* Cd3BeO4 (space group No. 31): r²SCAN unit cell volume (Z = 2) 210.7 Å³
* SrMgAgN (space group No. 216): PET-OMat-S (machine-learned potential) unit cell volume 316.2 Å³, number of atoms in the cell 16, volume per atom 19.76 Å³